First-principles data

Na2NpSnS4 in P2/m / DFT (r2SCAN) / ΔEf: -1.4 eV/atom
Zr_Ga at the Pt(110)/β-Ga2O3(100) interface, sheet concentration of 1.89×10¹⁴ atoms/cm² / hybrid DFT (HSE06) (remark: a lone dopant may differ; an idealized interface; the same calculation in r2SCAN failed its lab check on Si and Ge) / electron Schottky barrier height: 1.02 eV / valence-band Schottky barrier: 3.17 eV
Rb2Y2US6 in C2/m / r2SCAN+rVV10 / ΔE_hull: 7 meV/atom / crystal binding energy relative to isolated atoms: 5.24 eV/atom / density ρ: 3.99 g/cc / ΔEf with SOC: -2.072 eV/atom
BaCu2SnS4 in P3_121 / r2SCAN+rVV10 / mean atomic volume: 23 A^3/atom
BaPbI4 in C2/m / HSE06+D3 / calculated smallest direct gap: 3.48 eV / calculated fundamental gap including spin–orbit effects: 2.70 eV / density ρ: 5.33 g/cc / signed distance to the hull of all other phases (positive above): 69 meV/atom
GaIn2As2Sb in I-4m2 / PET-OMAD-S (machine-learned potential) / ΔEf: -0.2 eV/atom
1T-PtS2 in P-3m1 / G0W0@r2SCAN (with r2SCAN's spin-orbit coupling added) / calculated smallest direct gap from G0W0 with spin-orbit coupling: 1.97 eV / calculated energy of the minimum direct gap above Eg in G₀W₀ with SO coupling: 0.16 eV
Ti6RhPt5 in C2/m / DFT (r2SCAN) / ħω_p: 4.54 eV / r.m.s. Fermi speed: 4.47 ×10⁵ m/s / resistivity–mean free path product (ρλ): 11.5 ×10⁻¹⁶ Ω m² / plasma frequency along the direction where it is lowest: 4.34 eV / ħω_p (max): 4.67 eV / electrical resistivity times electron mean free path (ρ·λ) for transport along the best axis: 10.9 ×10⁻¹⁶ Ω m²
Ti2Al3 in P4/m / DFT (r2SCAN) / second-order elastic constant C11: 218 GPa / second-order elastic constant C12: 63.5 GPa / second-order elastic constant C13: 78.6 GPa / second-order elastic constant C33: 190 GPa / second-order elastic constant C44: 120 GPa / second-order elastic constant C66: 76.9 GPa
Sc4Co2NiZn in R-3m, under uniaxial strain of +4.5% in the [1-100] direction / MGGAC / density of states within about 0.2 eV of the Fermi energy: 0.647 states/eV per atom
In11Sb3O24 in P1 / DFT (r2SCAN) / number of electrons in occupied 5p states per Sb atom: 1.1 / occupied Sb 5p band centre relative to the VBM: -4.35 eV / number of electrons in occupied 2p states per O atom: 5.0 / occupied O 2p band centre relative to the VBM: -2.11 eV
ScRhSb2 in P-3m1 / hybrid DFT (HSE06) / calculated fundamental gap including spin–orbit effects: 0.00 eV
SrN2 in P4_2/mnm / DFT (r2SCAN) / electric field gradient Vzz at Sr: 10.9 ×10²¹ V/m² / quadrupole asymmetry parameter for strontium: 0.99 / magnitude of the Sr quadrupole coupling constant: 80.1 MHz / highest Sr NQR frequency: 12.2 MHz / electric field gradient Vzz at N: -0.31 ×10²¹ V/m² / quadrupole asymmetry parameter for nitrogen: 0.66
HgIn4P4S in R3m, missing In atom (v_{In}), Wyckoff position 3a (0, 0, 0.6) / r2SCAN+rVV10 with HSE06 band edges / (-3/-2) level relative to the valence band maximum: 0.94 eV / (-3/-2) level's depth below the conduction band minimum: 0.23 eV
Ag5Zn6Ga in Immm / DFT (r2SCAN) / second-order elastic constant C44: 49.3 GPa / second-order elastic constant C55: 37.1 GPa / second-order elastic constant C66: 53.3 GPa
IrF4 in Fdd2 / MACE-MPA-0 (machine-learned potential) (remark: doubtful: it relaxed to a cell whose proportions differ from the given one's by over 8%) / mean atomic volume: 14 A^3/atom